DFT results

Crystal  Symmetry  Theory  ΔE$_{hull}$ [meV/atom]  Cohesive energy E$_c$ [eV atom⁻¹]  D(E$_F$) [per eV per atom]  Bare linear specific-heat coefficient γ$_b$ [mJ/(mol K²)]  Volumetric mass density [g/cc]
rhombohedral Sc$_3$MoAl$_8$  R3m  r2SCAN  71  4.29  0.44  12.5  3.64